{"compound": "F8 La2 Sr1", "space_group": "Cm", "system": "electron carriers", "method": "r2SCAN with spin–orbit coupling", "remark": "The electrons are so heavy that they may hop rather than move in bands, which the calculation assumes", "maximum S²σ/τ at room temperature [×10¹⁰ W/(m K² s)]": 1.5, "maximum S²σ/τ at 600 K [×10¹⁰ W/(m K² s)]": 1.3, "maximum S²σ/τ at 900 K [×10¹⁰ W/(m K² s)]": 1.1}
{"compound": "ZnBeSe2", "space_group": "Pna21", "system": "holes", "method": "r2SCAN with spin–orbit coupling", "maximum S²σ/τ at room temperature [×10¹⁰ W/(m K² s)]": 5.5, "maximum S²σ/τ at 600 K [×10¹⁰ W/(m K² s)]": 17, "maximum S²σ/τ at 900 K [×10¹⁰ W/(m K² s)]": 32}
{"compound": "As4 Cd1 Ge1 In2", "space_group": "I-42m", "system": "p-type conduction", "method": "HSE06 with spin–orbit coupling", "maximum PF/τ at room temperature with a Seebeck coefficient of at least 100 μV/K in magnitude [×10¹⁰ W/(m K² s)]": 5.5, "maximum PF/τ at 600 K with a Seebeck coefficient of at least 100 μV/K in magnitude [×10¹⁰ W/(m K² s)]": 24}
{"compound": "Ca12Al14O33", "space_group": "I-4", "system": "holes", "method": "HSE06 with spin–orbit coupling", "remark": "The holes are so heavy that they may hop rather than move in bands, which the calculation assumes", "maximum S²σ/τ at room temperature [×10¹⁰ W/(m K² s)]": 0.073, "maximum S²σ/τ at 600 K [×10¹⁰ W/(m K² s)]": 0.039, "maximum S²σ/τ at 900 K [×10¹⁰ W/(m K² s)]": 0.026}
{"compound": "Ge2 S5 Sb2", "space_group": "P-3m1", "system": "electron carriers", "method": "HSE06 with spin–orbit coupling", "maximum S²σ/τ at room temperature [×10¹⁰ W/(m K² s)]": 15, "maximum S²σ/τ at 600 K [×10¹⁰ W/(m K² s)]": 26, "maximum S²σ/τ at 900 K [×10¹⁰ W/(m K² s)]": 32}
{"compound": "SrGe(PO4)2", "space_group": "C2/c", "system": "electrons", "method": "r2SCAN with spin–orbit coupling", "maximum PF/τ at room temperature with a Seebeck coefficient of at least 100 μV/K in magnitude [×10¹⁰ W/(m K² s)]": 3.3, "maximum PF/τ at 600 K with a Seebeck coefficient of at least 100 μV/K in magnitude [×10¹⁰ W/(m K² s)]": 12}
{"compound": "Mg1 O6 Pd1 Pt2", "space_group": "Cmmm", "system": "electron carriers", "method": "r2SCAN with spin–orbit coupling", "remark": "The undoped crystal's own electrons and holes change the coefficient by 10 μV/K or more up to 10¹⁹ per cm³ at 900 K, and the second set's often at heavier doping and lower temperature too. Those values, of which some even have their sign reversed, hang on the gap, and on giving electrons and holes the same relaxation time. r2SCAN usually makes a gap too narrow. HSE06 gives these bands a gap of 2.18 eV", "maximum S²σ/τ at room temperature [×10¹⁰ W/(m K² s)]": 11, "maximum S²σ/τ at 600 K [×10¹⁰ W/(m K² s)]": 29, "maximum S²σ/τ at 900 K [×10¹⁰ W/(m K² s)]": 44}
{"compound": "BaGe2As2", "space_group": "P42mc", "system": "electrons", "method": "r2SCAN with spin–orbit coupling", "remark": "The undoped crystal's own electrons and holes change the coefficient by 10 μV/K or more up to 10¹⁸ per cm³ at 600 K and up to 10¹⁹ at 900 K, and the second set's often at heavier doping and lower temperature too. Those values hang on the gap, and on giving electrons and holes the same relaxation time. r2SCAN usually makes a gap too narrow. HSE06 gives these bands a gap of 0.69 eV", "maximum S²σ/τ at room temperature [×10¹⁰ W/(m K² s)]": 10, "maximum S²σ/τ at 600 K [×10¹⁰ W/(m K² s)]": 26, "maximum S²σ/τ at 900 K [×10¹⁰ W/(m K² s)]": 38}
{"compound": "O6 Ti1 Zr2", "space_group": "P42/mnm", "system": "p-type conduction", "method": "r2SCAN with spin–orbit coupling", "maximum S²σ/τ at room temperature [×10¹⁰ W/(m K² s)]": 5.9, "maximum S²σ/τ at 600 K [×10¹⁰ W/(m K² s)]": 15, "maximum S²σ/τ at 900 K [×10¹⁰ W/(m K² s)]": 26}
{"compound": "O11 P2 Sr1 Ta2", "space_group": "R-3m", "system": "electron carriers", "method": "r2SCAN with spin–orbit coupling", "maximum PF/τ at room temperature with a Seebeck coefficient of at least 100 μV/K in magnitude [×10¹⁰ W/(m K² s)]": 4.7}
{"compound": "B2 Na4 O5", "space_group": "C2/c", "system": "p-type conduction", "method": "r2SCAN with spin–orbit coupling", "remark": "The holes are so heavy that they may hop rather than move in bands, which the calculation assumes", "maximum S²σ/τ at room temperature [×10¹⁰ W/(m K² s)]": 11, "maximum S²σ/τ at 600 K [×10¹⁰ W/(m K² s)]": 11, "maximum S²σ/τ at 900 K [×10¹⁰ W/(m K² s)]": 11}
{"compound": "K2B6H6", "space_group": "Fm-3m", "system": "electrons", "method": "r2SCAN with spin–orbit coupling", "maximum S²σ/τ at room temperature [×10¹⁰ W/(m K² s)]": 15, "maximum S²σ/τ at 600 K [×10¹⁰ W/(m K² s)]": 49, "maximum S²σ/τ at 900 K [×10¹⁰ W/(m K² s)]": 77}
{"compound": "orthorhombic LiTiO(PO4)", "system": "p-type conduction", "method": "r2SCAN with spin–orbit coupling", "maximum S²σ/τ at room temperature [×10¹⁰ W/(m K² s)]": 13, "maximum S²σ/τ at 600 K [×10¹⁰ W/(m K² s)]": 21, "maximum S²σ/τ at 900 K [×10¹⁰ W/(m K² s)]": 23}
{"compound": "B2 TiFe", "system": "p-type conduction", "method": "r2SCAN with spin–orbit coupling", "remark": "The undoped crystal's own electrons and holes change the coefficient by 10 μV/K or more up to 10²¹ per cm³ at 300 K, up to 10²¹ at 600 K and up to 10²¹ at 900 K, and the second set's often at heavier doping and lower temperature too. Those values hang on the overlap, and on giving electrons and holes the same relaxation time. HSE06 gives these bands no gap", "maximum S²σ/τ at room temperature [×10¹⁰ W/(m K² s)]": 0.67, "maximum S²σ/τ at 600 K [×10¹⁰ W/(m K² s)]": 2.7, "maximum S²σ/τ at 900 K [×10¹⁰ W/(m K² s)]": 5.8}
{"compound": "Cu1 Hf1 In1 S4", "space_group": "Imma", "system": "electron carriers", "method": "r2SCAN with spin–orbit coupling", "remark": "The undoped crystal's own electrons and holes change the coefficient by 10 μV/K or more up to 10¹⁸ per cm³ at 600 K and up to 10¹⁹ at 900 K, and the second set's often at heavier doping and lower temperature too. Those values hang on the gap, and on giving electrons and holes the same relaxation time. r2SCAN usually makes a gap too narrow. HSE06 gives these bands a gap of 1.29 eV", "maximum PF/τ at room temperature with a Seebeck coefficient of at least 100 μV/K in magnitude [×10¹⁰ W/(m K² s)]": 2.4, "maximum PF/τ at 600 K with a Seebeck coefficient of at least 100 μV/K in magnitude [×10¹⁰ W/(m K² s)]": 8.2, "maximum PF/τ at 900 K with a Seebeck coefficient of at least 100 μV/K in magnitude [×10¹⁰ W/(m K² s)]": 20}
{"compound": "Bi2 Fe1 Pd1 Zr2", "space_group": "I-42d", "system": "p-type conduction", "method": "r2SCAN with spin–orbit coupling", "remark": "The undoped crystal's own electrons and holes change the coefficient by 10 μV/K or more up to 10¹⁸ per cm³ at 600 K and up to 10¹⁹ at 900 K, and the second set's often at heavier doping and lower temperature too. Those values, of which some even have their sign reversed, hang on the gap, and on giving electrons and holes the same relaxation time. HSE06 gives these bands a gap of 1.00 eV", "maximum S²σ/τ at room temperature [×10¹⁰ W/(m K² s)]": 24, "maximum S²σ/τ at 600 K [×10¹⁰ W/(m K² s)]": 53, "maximum S²σ/τ at 900 K [×10¹⁰ W/(m K² s)]": 67}
{"compound": "α-Zn2V2O7", "system": "p-type conduction", "method": "HSE06 with spin–orbit coupling", "maximum S²σ/τ at room temperature [×10¹⁰ W/(m K² s)]": 10, "maximum S²σ/τ at 600 K [×10¹⁰ W/(m K² s)]": 18, "maximum S²σ/τ at 900 K [×10¹⁰ W/(m K² s)]": 20}
{"compound": "LaAuSn", "space_group": "P63mc", "system": "electrons", "method": "r2SCAN with spin–orbit coupling", "remark": "The undoped crystal's own electrons and holes change the coefficient by 10 μV/K or more up to 10²¹ per cm³ at 300 K, up to 10²¹ at 600 K and up to 10²¹ at 900 K, and the second set's often at heavier doping and lower temperature too. Those values, of which some even have their sign reversed, hang on the overlap, and on giving electrons and holes the same relaxation time. r2SCAN can close a real gap", "maximum S²σ/τ at room temperature [×10¹⁰ W/(m K² s)]": 21, "maximum S²σ/τ at 600 K [×10¹⁰ W/(m K² s)]": 34, "maximum S²σ/τ at 900 K [×10¹⁰ W/(m K² s)]": 31}
{"compound": "B1 Cl2 K1 O3 Zn2", "space_group": "R32", "system": "p-type conduction", "method": "r2SCAN with spin–orbit coupling", "maximum S²σ/τ at room temperature [×10¹⁰ W/(m K² s)]": 13, "maximum S²σ/τ at 600 K [×10¹⁰ W/(m K² s)]": 22, "maximum S²σ/τ at 900 K [×10¹⁰ W/(m K² s)]": 24}
{"compound": "Ca3 F1 N3 Si1", "space_group": "C2/c", "system": "electron carriers", "method": "r2SCAN with spin–orbit coupling", "maximum S²σ/τ at room temperature [×10¹⁰ W/(m K² s)]": 3.2, "maximum S²σ/τ at 600 K [×10¹⁰ W/(m K² s)]": 9.9, "maximum S²σ/τ at 900 K [×10¹⁰ W/(m K² s)]": 18}
{"compound": "Ba2 Bi1 O6 Ta1", "space_group": "C2/m", "system": "p-type conduction", "method": "r2SCAN with spin–orbit coupling", "maximum S²σ/τ at room temperature [×10¹⁰ W/(m K² s)]": 10, "maximum S²σ/τ at 600 K [×10¹⁰ W/(m K² s)]": 30, "maximum S²σ/τ at 900 K [×10¹⁰ W/(m K² s)]": 53}
{"compound": "Ba4 Sr1 Te5", "space_group": "R-3m", "system": "electron carriers", "method": "r2SCAN with spin–orbit coupling", "maximum S²σ/τ at room temperature [×10¹⁰ W/(m K² s)]": 9.9, "maximum S²σ/τ at 600 K [×10¹⁰ W/(m K² s)]": 22, "maximum S²σ/τ at 900 K [×10¹⁰ W/(m K² s)]": 40}
{"compound": "Cu6 S8 Sn1 W1", "space_group": "F-43m", "system": "electron carriers", "method": "r2SCAN with spin–orbit coupling", "remark": "The undoped crystal's own electrons and holes change the coefficient by 10 μV/K or more up to 10¹⁸ per cm³ at 900 K, and the second set's often at heavier doping and lower temperature too. Those values hang on the gap, and on giving electrons and holes the same relaxation time. r2SCAN usually makes a gap too narrow. HSE06 gives these bands a gap of 1.60 eV", "maximum PF/τ at room temperature with a Seebeck coefficient of at least 100 μV/K in magnitude [×10¹⁰ W/(m K² s)]": 1.8, "maximum PF/τ at 600 K with a Seebeck coefficient of at least 100 μV/K in magnitude [×10¹⁰ W/(m K² s)]": 5.6}
{"compound": "CuInTiS4", "space_group": "Imma", "system": "electrons", "method": "r2SCAN with spin–orbit coupling", "remark": "The undoped crystal's own electrons and holes change the coefficient by 10 μV/K or more up to 10¹⁹ per cm³ at 300 K, up to 10²⁰ at 600 K and up to 10²⁰ at 900 K, and the second set's often at heavier doping and lower temperature too. Those values, of which some even have their sign reversed, hang on the gap, and on giving electrons and holes the same relaxation time. r2SCAN can close a real gap. HSE06 gives these bands a gap of 0.58 eV", "maximum PF/τ at room temperature with a Seebeck coefficient of at least 100 μV/K in magnitude [×10¹⁰ W/(m K² s)]": 4.4}
{"compound": "Pd3Bi2S2", "space_group": "C2/m", "system": "electrons", "method": "r2SCAN with spin–orbit coupling", "remark": "The undoped crystal's own electrons and holes change the coefficient by 10 μV/K or more up to 10²¹ per cm³ at 300 K, up to 10²¹ at 600 K and up to 10²¹ at 900 K, and the second set's often at heavier doping and lower temperature too. Those values hang on the overlap, and on giving electrons and holes the same relaxation time. r2SCAN can close a real gap. HSE06 gives these bands no gap", "maximum S²σ/τ at room temperature [×10¹⁰ W/(m K² s)]": 0.68, "maximum S²σ/τ at 600 K [×10¹⁰ W/(m K² s)]": 2.2, "maximum S²σ/τ at 900 K [×10¹⁰ W/(m K² s)]": 3.7}
{"compound": "Na2Mg(SO3)2·2H2O", "space_group": "P-1", "system": "p-type conduction", "method": "r2SCAN with spin–orbit coupling", "remark": "The holes are so heavy that they may hop rather than move in bands, which the calculation assumes", "maximum S²σ/τ at room temperature [×10¹⁰ W/(m K² s)]": 3.8, "maximum S²σ/τ at 600 K [×10¹⁰ W/(m K² s)]": 2.9, "maximum S²σ/τ at 900 K [×10¹⁰ W/(m K² s)]": 3.7}
{"compound": "Ag1 O6 Tl1 V2", "space_group": "C2/c", "system": "electron carriers", "method": "HSE06 with spin–orbit coupling", "remark": "The electrons are so heavy that they may hop rather than move in bands, which the calculation assumes", "maximum S²σ/τ at room temperature [×10¹⁰ W/(m K² s)]": 8.1, "maximum S²σ/τ at 600 K [×10¹⁰ W/(m K² s)]": 9.6, "maximum S²σ/τ at 900 K [×10¹⁰ W/(m K² s)]": 11}
{"compound": "B1 Ba2 F1 N2", "space_group": "Pnma", "system": "p-type conduction", "method": "HSE06 with spin–orbit coupling", "maximum PF/τ at room temperature with a Seebeck coefficient of at least 100 μV/K in magnitude [×10¹⁰ W/(m K² s)]": 8.7}
{"compound": "gray tin (Sn)", "system": "p-type conduction", "method": "HSE06 with spin–orbit coupling", "maximum S²σ/τ at room temperature [×10¹⁰ W/(m K² s)]": 4.1, "maximum S²σ/τ at 600 K [×10¹⁰ W/(m K² s)]": 14, "maximum S²σ/τ at 900 K [×10¹⁰ W/(m K² s)]": 28}
{"compound": "alpha-YSF", "system": "p-type conduction", "method": "r2SCAN with spin–orbit coupling", "maximum S²σ/τ at room temperature [×10¹⁰ W/(m K² s)]": 11, "maximum S²σ/τ at 600 K [×10¹⁰ W/(m K² s)]": 34, "maximum S²σ/τ at 900 K [×10¹⁰ W/(m K² s)]": 58}
{"compound": "CsLi2Cl3", "space_group": "Pbcn", "system": "electrons", "method": "r2SCAN with spin–orbit coupling", "maximum S²σ/τ at room temperature [×10¹⁰ W/(m K² s)]": 2.7, "maximum S²σ/τ at 600 K [×10¹⁰ W/(m K² s)]": 7.5, "maximum S²σ/τ at 900 K [×10¹⁰ W/(m K² s)]": 14}
{"compound": "Ag1 Cu1 Ge1 Hg1 S4", "space_group": "I-4", "system": "p-type conduction", "method": "r2SCAN with spin–orbit coupling", "remark": "The undoped crystal's own electrons and holes change the coefficient by 10 μV/K or more up to 10¹⁸ per cm³ at 300 K, up to 10¹⁹ at 600 K and up to 10²⁰ at 900 K, and the second set's often at heavier doping and lower temperature too. Those values, of which some even have their sign reversed, hang on the gap, and on giving electrons and holes the same relaxation time. r2SCAN usually makes a gap too narrow. HSE06 gives these bands a gap of 1.03 eV", "maximum S²σ/τ at room temperature [×10¹⁰ W/(m K² s)]": 16, "maximum S²σ/τ at 600 K [×10¹⁰ W/(m K² s)]": 46, "maximum S²σ/τ at 900 K [×10¹⁰ W/(m K² s)]": 65}